First-principles data

Calculations on BaPa₂O₆ in P6₃/mcm with r2SCANh yield a computed VBM–CBM gap of 4.59 eV.
With GW (G₀W₀@r2SCAN), we obtain for CsP₃O₈ in P1 (start: r²SCAN) a computed VBM–CBM gap of 8.96 eV.
With HSE06@PBE, we obtain for beryllium sulfate in I-4 a computed VBM–CBM gap of 9.02 eV.
Calculations on B2 YZn (-1% biaxial strain in the (001) plane) with GGA-PBE yield a computed VBM–CBM gap of 0.00 eV. When unstrained YZn (Pm-3m) is measured, the band gap is 0 eV (a metal, no gap).
With PBE0@PBE, we obtain for Cd₂HgS₂Se in I-4m2 a computed VBM–CBM gap of 1.83 eV.
With HSE, we obtain for LiMg₂SbTe in P3m1 a computed VBM–CBM gap of 1.55 eV.
With GGA-PBE, we obtain for CoAl₂Si in P4₂/mnm a computed VBM–CBM gap of 0.00 eV.
Calculations on ScCoGa in Cmcm with GGA-PBEsol yield a computed VBM–CBM gap of 0.00 eV.
With r²SCAN, we obtain for half-Heusler ScPtSn a computed VBM–CBM gap of 0.00 eV.
Calculations on rock-salt magnesium oxide (+2% biaxial strain in the (111) plane, other dimensions held) with GW (G₀W₀@PBE) yield a computed VBM–CBM gap of 6.59 eV. In experiments on unstrained MgO (Fm-3m), the band gap is 7.7 eV (direct, optical).
Calculations on rutile-type magnesium hydride with DD-r2SCANH yield a computed VBM–CBM gap of 6.18 eV.
Calculations on B2 YRh in Pm-3m with r²SCAN yield a computed VBM–CBM gap of 0.00 eV.
With HSE06@PBE, we obtain for Al3GaSb2As2 in Fmm2 (+0.8% biaxial strain in the (001) plane) a computed VBM–CBM gap of 1.06 eV.
Calculations on Cd₂TeS in P-4m2 with GGA-PBE yield a computed VBM–CBM gap of 0.47 eV.
With r2SCAN+D3(BJ), we obtain for marshite (copper(I) iodide) a computed VBM–CBM gap of 1.79 eV. When CuI (F-43m) is measured, the band gap is 3.12 eV (γ, zincblende, 0 K, direct).
Calculations on BaPd in Cmcm with WC yield a computed VBM–CBM gap of 0.00 eV.
Calculations on VFe in Cmmm with r²SCAN yield a computed VBM–CBM gap of 0.00 eV.
Calculations on cubic zinc telluride (-0.8% biaxial strain in the (001) plane) with PBE+D3(BJ) yield a computed VBM–CBM gap of 1.33 eV. As measured, unstrained ZnTe (F-43m) has a band gap of 2.2 eV (approximate).
With rev-vdW-DF2, we obtain for NH₃OF₄ in R3 a computed VBM–CBM gap of 3.22 eV.
With HSE06@PBE, we obtain for the (0001) surface of α-Ga2O3 in R-3c (6.7 Å film) a computed VBM–CBM gap of 4.87 eV. When bulk Ga2O3 (α, corundum, R-3c) is measured, the band gap is 5.1 eV.
With r2SCAN+rVV10, we obtain for Sr₂HfZrSb₂ in P-4m2 a computed VBM–CBM gap of 0.00 eV.
With r²SCAN, we obtain for Ir₂ZnB₂ in I4/mmm a computed VBM–CBM gap of 0.00 eV.
With HSE, we obtain for LaPtSb in F-43m a computed VBM–CBM gap of 0.78 eV.
Calculations on Ba₂CrSe₂Br₂ in I4/mmm with HSE yield a computed VBM–CBM gap of 2.24 eV.